DFT results

Compound & Space group & Functional & Remark & Result \\
\hline
RbInTe & Cmcm & PET-OMat-S (machine-learned potential) & - & cell volume (Z = 4) 493.5 Å³; volume per atom 41.13 Å³ \\
YInBr6 & C2 & HSE06+D3 & - & volume of the conventional unit cell 552.4 Å³; number of atoms in the cell 16 \\
BaCd2O3 & Immm & r²SCAN & - & unit-cell volume 187.0 Å³; number of atoms in the cell 12; volume per atom 15.58 Å³ \\
NaCl-type ScBi & - & PET-MAD-S 1.6 (machine-learned potential) & - & volume of the conventional unit cell (Z = 4) 218.4 Å³ \\
PbCuPF & P4/mmm & r²SCAN & - & cell volume V 75.36 Å³; number of atoms in the cell 4 \\
chalcopyrite MgGeP$_{2}$ & - & MACE-MPA-0+D3(BJ) (machine-learned potential) & - & cell volume V 345.1 Å³; number of formula units Z 4 \\
WGeSi$_{2}$O$_{8}$ & No. 12 & PET-OMat-S (machine-learned potential) & - & unit-cell volume 227.8 Å³; number of formula units Z 2 \\
CuAlCOCl4 & P-1 & r²SCAN+D3(BJ) & - & volume of the conventional unit cell (Z = 2) 367.1 Å³ \\
Ti5Rh3 & Im-3m & HSE12s & - & unit cell volume (16 atoms) 235.3 Å³; volume per atom 14.71 Å³ \\
CaLuSe2 & R-3m & rVV10 & - & conventional cell volume (hexagonal axes) 293.6 Å³; number of formula units Z 3; volume per atom 24.46 Å³ \\
RuOs & No. 12 & PET-MAD-S 1.6 (machine-learned potential) & - & conventional cell volume 110.3 Å³; number of atoms in the cell 8; volume per atom 13.79 Å³ \\
BeGeN2 & I-42d & TM & - & conventional cell volume (16 atoms) 147.1 Å³ \\
Ti$_{2}$ON & No. 123 & r²SCAN & - & unit-cell volume 38.24 Å³; number of formula units Z 1; volume per atom 9.560 Å³ \\
Ta$_{6}$Ag$_{3}$Au & No. 38 & PBEsol & doubtful: it relaxed to a cell whose proportions differ from the given one's by over 8% & cell volume (Z = 2) 343.3 Å³; volume per atom 17.17 Å³ \\
ScPbIO$_{6}$ & No. 149 & r²SCAN+rVV10 & - & unit cell volume 129.1 Å³; number of formula units Z 1 \\
Pt3TeSSe4 & P3m1 & r²SCAN+D3(BJ) & - & cell volume (9 atoms) 190.5 Å³ \\